formula  symmetry  system  theory  result
monoclinic NaAlMo₂O₈ (sodium aluminum molybdate)  C2/c, No. 15  -  r2SCAN  C_V at 50 K 41 J/(mol K); C_V at 100 K 100 J/(mol K); C_V at 200 K 176 J/(mol K); C_V at 298 K 217 J/(mol K); C_V at 600 K 270 J/(mol K); C_V at 1000 K 287 J/(mol K)
Ca5Zn2Bi  I4/mcm  -  r2SCAN  energy above the ground-state hull 17 meV/atom; cohesive energy 2.41 eV per atom; Fermi-level density of states 0.69 per eV per atom; Sommerfeld constant without mass enhancement 12.96 mJ/(mol K²); crystal density 3.72 g cm⁻³; SOC-corrected formation energy -0.450 eV per atom
tetragonal PbFeBa₂C₆  P4/mmm, No. 123  -  PBEsol+DMFT  γ_el 26.05 mJ/(mol K²)
SrCuScSe2S  Cmcm  -  r2SCAN  C_V at 50 K 48.0 J/(mol K); C_V at 100 K 99.0 J/(mol K); C_V at 200 K 132.6 J/(mol K); C_V at 298 K 141.6 J/(mol K); C_V at 600 K 147.6 J/(mol K); C_V at 1000 K 148.8 J/(mol K)
D019 GaFe₃  -  +2% [0001] uniaxial strain  PBEsol+DMFT  γ_el 85.08 mJ/(mol K²)
rhombohedral AlCdSbS  R3m, No. 160  -  r2SCAN  standard entropy at 298.15 K 136.16 J/(mol K)
rhombohedral Ce₃CaCs₃S₈  R3̄m, No. 166  -  r²SCAN+rVV10  energy above the ground-state hull 35 meV/atom; cohesive energy 4.84 eV per atom; Fermi-level density of states 0.93 per eV per atom; Sommerfeld constant without mass enhancement 33.0 mJ/(mol K²); crystal density 3.91 g cm⁻³
sodalite-type Na₄Ga₃Ge₃O₁₂BH₄  -  -  r2SCAN  vib. entropy (50 K) 40 J/(mol K); vib. entropy (100 K) 140 J/(mol K); vib. entropy (200 K) 348 J/(mol K); vib. entropy (298 K) 516 J/(mol K); vib. entropy (600 K) 880 J/(mol K); vib. entropy (1000 K) 1188 J/(mol K)